Simulation summary

When monoclinic Ga3ZnCa2 (space group Cm, #8) is calculated with r²SCAN, the CIE L* is 80, the color coordinate a* is -3, the CIELAB yellow-blue coordinate b* is -3 and the CIE 1976 a,b chroma is 4.

We ran r²SCAN on tetragonal Au4Ag4Te (space group I4/mmm, #139) and found that its CIE L* is 83, its color coordinate a* is -1, its CIELAB yellow-blue coordinate b* is 2 and its CIE 1976 a,b chroma is 2.

We ran r²SCAN on Pd2Cu2Au3 (space group C2/m) and found that its CIE L* is 81, its color coordinate a* is 1, its CIELAB yellow-blue coordinate b* is 5 and its CIE 1976 a,b chroma is 5.

We ran r²SCAN on orthorhombic GaCu4Ge (space group Imma, #74) and found that its CIE L* is 82, its color coordinate a* is 4, its CIELAB yellow-blue coordinate b* is 2 and its CIE 1976 a,b chroma is 5.